Compound & Symmetry & Functional & Nearest neighbours (Ti–Rh) [Å] & Nearest neighbours (Ti–V) [Å] \\
\hline
Rh$_6$Ti$_5$V & #71 & r2SCAN & 2.57 & 2.71 \\